Au2Ag2Ga [P4/mbm, no. 127] | SG4 | unit-cell volume (Z = 2): 178.8 Å³
pyrochlore Hg2Ru2O7 | r2SCAN+rVV10 | cell volume V: 1059 Å³ | number of atoms in the cell: 88 | volume per atom: 12.03 Å³
C12H11BNF3 [P1, no. 1] | r2SCAN+rVV10 | cell volume (28 atoms): 270.8 Å³ | volume per atom: 9.670 Å³
galena (PbS) [Fm-3m] | optB88-vdW | unit cell volume (Z = 4): 224.4 Å³
Mg5S4Te [R-3m, no. 166] | DFT (LDA) | unit cell volume (hexagonal axes, 30 atoms): 566.4 Å³ | volume per atom: 18.88 Å³
Ga2AlAs3 [I-4m2] | WC | unit cell volume: 276.0 Å³ | number of atoms in the cell: 12
Nb6C2O3N [Cm, no. 8] | MACE-MPA-0 (machine-learned potential) (remark: doubtful: it relaxed to a cell whose proportions differ from the given one's by over 8%) | unit-cell volume: 277.9 Å³ | number of formula units Z: 2 | volume per atom: 11.58 Å³
Pb2CdTe3 [Immm, no. 71] | DFT-r2SCAN | volume of the unit cell (12 atoms): 391.4 Å³